Computed values

DFT (PBE) predicts that orthorhombic Ti4AgCu3 in Amm2, no. 38 has a cell volume (16 atoms) of 242.3 Å³.

DFT (PBE) gives trigonal CsAu4Sn4 in P3m1, no. 156 a cell volume of 257.3 Å³ and a number of formula units Z of 1.

MACE-MPA-0 (machine-learned potential) gives rhombohedral K4LiI5 in R-3m, no. 166 a cell volume (hexagonal axes) of 1260 Å³, a number of formula units Z of 3 and a volume per atom of 42.01 Å³.

vdW-DF3-opt2 gives C8H12O4 in P-1 a cell volume of 188.8 Å³ and a number of formula units Z of 1.

r2SCAN meta-GGA gives orthorhombic MgTa2S4 in Imm2, no. 44 a cell volume (14 atoms) of 256.6 Å³.

r2SCAN meta-GGA predicts that NiPb in P4/nmm has a cell volume (4 atoms) of 84.16 Å³ and a volume per atom of 21.04 Å³.

r2SCAN meta-GGA gives rhombohedral Cd7S4Se3 in R3m, no. 160 a cell volume (hexagonal axes, 42 atoms) of 1129 Å³.

PET-OMat-S (machine-learned potential) predicts that tetragonal Cd3Cu3P4 in P-42m, no. 111 has a cell volume (10 atoms) of 196.8 Å³ and a volume per atom of 19.68 Å³.

DFT (PBEsol) predicts that monoclinic NbSiC2 in Pm, no. 6 has a cell volume (20 atoms) of 236.2 Å³.

r2SCAN meta-GGA predicts that orthorhombic Y2GeO5 in Cmc2_1, no. 36 has a cell volume (32 atoms) of 428.1 Å³.

optB88-vdW gives Mn2STe in Cm a cell volume of 189.1 Å³ and a number of atoms in the cell of 8.

DFT (PBEsol) predicts that monoclinic Rb2AlGaS4 in C2, no. 5 has a cell volume (16 atoms) of 500.6 Å³.

HSEsol gives orthorhombic MoRhAg in Imm2, no. 44 a cell volume of 87.85 Å³, a number of formula units Z of 2 and a volume per atom of 14.64 Å³.

r2SCAN meta-GGA gives hexagonal Al(IO3)3 in P6_3, no. 173 a cell volume (Z = 2) of 370.0 Å³ and a volume per atom of 14.23 Å³.

r2SCAN+rVV10 gives monoclinic Pd3S4Cl2 in C2/m, no. 12 a cell volume (Z = 2) of 362.0 Å³.

DFT (PBEsol) predicts that orthorhombic Sr2Au2ZnSi5 in Amm2, no. 38 has a cell volume (Z = 2) of 385.0 Å³.